Computed values

cubic TmIr2 (Fd-3m) by r2SCAN meta-GGA (remark: 4f levels left out) → theoretical band gap with spin-orbit coupling 0.00 eV
wurtzite HgSe (P6_3mc) by HSE06 hybrid DFT → theoretical band gap with spin-orbit coupling 0.00 eV [expt.: HgSe (F-43m): band gap = 0.0 eV (zero-gap material)]
monoclinic Bi3TeSe6 (P2_1/m) by HSE06 hybrid DFT → theoretical band gap with spin-orbit coupling 0.00 eV
rhombohedral Hf2Ni2Be15 (R-3m) by r2SCAN meta-GGA → theoretical band gap with spin-orbit coupling 0.00 eV
triclinic ordered BeCdSn2Sb0.125P3.875 (P1) by r2SCANh → theoretical band gap with spin-orbit coupling 1.51 eV, density 4.53 g/cm³, energy above competing phases 38 meV/atom
monoclinic Rh3Ir4Pt2 (C2/m) by r2SCAN meta-GGA → theoretical band gap with spin-orbit coupling 0.00 eV
orthorhombic CsGaSnTe3 (Cmcm) by r2SCAN+rVV10 → theoretical band gap with spin-orbit coupling 0.00 eV
tetragonal CoRhIr2 (I-4m2) by r2SCAN meta-GGA → theoretical band gap with spin-orbit coupling 0.00 eV